{"formula": "Y2Nb4Zn3C3", "sg": "No. 15", "xc": "DFT (r2SCAN)", "cell volume V [Å³]": 758.4, "number of formula units Z": 4}
{"formula": "Ag2HgSiSeTe3", "sg": "No. 8", "xc": "MACE-MPA-0+D3(BJ) (machine-learned potential)", "volume of the unit cell (16 atoms) [Å³]": 473.4}
{"formula": "Li9Ta3N8", "sg": "No. 164", "xc": "DFT (r2SCAN)", "unit-cell volume (20 atoms) [Å³]": 183.2}
{"formula": "Ni4GeSi", "sg": "No. 187", "xc": "DFT (PBE)", "cell volume V [Å³]": 68.91, "number of atoms in the cell": 6, "volume per atom [Å³]": 11.49}
{"formula": "Na2Au2PuSe4", "sg": "No. 12", "xc": "DFT (r2SCAN)", "cell volume [Å³]": 430.6, "number of formula units Z": 2, "volume per atom [Å³]": 23.92}
{"formula": "Pb3HgSe2Te2", "sg": "No. 166", "xc": "GFN1-xTB (tight binding)", "volume of the conventional unit cell (hexagonal axes) [Å³]": 652.9, "number of atoms in the cell": 24}
{"formula": "CdZnO2", "sg": "No. 123", "xc": "rev-vdW-DF2", "cell volume V (4 atoms) [Å³]": 49.11}
{"formula": "Cu3NiTe2Se2", "sg": "No. 35", "xc": "DFT (r2SCAN)", "cell volume V [Å³]": 354.0, "number of formula units Z": 2, "volume per atom [Å³]": 22.12}